* Ba5Ta4O15 [P-3m1, No. 164]: DFT (PBEsol) formation energy from the elements -3.12 eV/atom
* V6WRh [Cmmm, No. 65]: DFT (r2SCAN) computed bandgap energy 0.00 eV
* Ta3MnFe2 [P4/mmm, No. 123]: DFT (PBEsol) average volume per atom 13.9 Å³/atom
* CuAsN2 [C2]: DFT (r2SCAN) reflectivity at 589 nm 24.84 %, index of refraction n for 589 nm light 2.745, imaginary part of the refractive index at 589 nm 0.763, index of refraction n for 193 nm light 2.132, imaginary part of the refractive index at 193 nm 1.321